Computed values

Formula & Symmetry & System & Method & Remark & Result \\
\hline
Au$_{8}$Mg$_{3}$ & C2/m & - & DFT (PBEsol) & - & min. optical phonon freq. at Γ (imag. as negative) 45.18 cm-1 \\
Cl$_{6}$HgNpSn & P312 & - & r²SCAN+rVV10 & - & E_above_hull 173 meV atom⁻¹; cohesive energy of the solid 3.41 eV per atom; crystal density 3.90 g/cm³; ΔH$_{f}$ (incl. SOC) -1.505 eV per atom \\
AcSn$_{3}$ & P6$_{3}$/mmc & (0001) slab & r2SCAN meta-GGA & - & surface energy 0.5 J/m^2 \\
KOsF$_{6}$ (potassium hexafluoroosmate(V)) & R$\bar{3}$ & - & GW (G₀W₀@r²SCAN) & - & calculated band gap E$_{g}$ 5.6 eV \\
Hf$_{2}$P$_{4}$ScTi & P2/m & - & r2SCAN meta-GGA & - & free-carrier plasma frequency 3.52 eV; square root of the mean-square Fermi velocity 4.89 ×10⁵ m/s; resistivity–mean free path product (ρλ) 21.4 ×10⁻¹⁶ Ω m²; minimum unscreened plasma frequency 2.66 eV; maximum plasma energy ħω_p 3.99 eV; ρλ along the most favorable axis 17.0 ×10⁻¹⁶ Ω m² \\
ZnGa$_{2}$S$_{4}$ (zinc thiogallate) & P$\bar{4}$2m & Co substituting for Zn (CoZn) & r²SCAN with HSE06 band edges & further charges may be stable & zero-phonon line for electron capture in charge state +1 2.57 eV; relaxation energy for electron capture in charge state +1 0.31 eV; avg. phonon energy (e⁻ capture at q = +1) 33 meV; lower limit on the Huang–Rhys factor for electron capture by a center of charge +1 9.5; configuration-coordinate crossing-point barrier for electron capture by the +1 charge state 4.09 eV; photoluminescence peak energy for radiative recombination of a conduction-band electron with the defect in charge state +1 2.26 eV \\
CsYBiH & P3m1 & - & DFT (PBEsol) & - & min. optical phonon freq. at Γ (imag. as negative) 43.88 cm-1; average high-frequency dielectric constant 6.089; directionally averaged long-wavelength refractive index 2.468; double refraction (n$_{e}$ − n$_{o}$) -0.418 \\
Ag$_{4}$La$_{3}$O$_{2}$P$_{4}$ & I4/mmm & - & r2SCAN meta-GGA & - & B$_{0}$ 82 GPa \\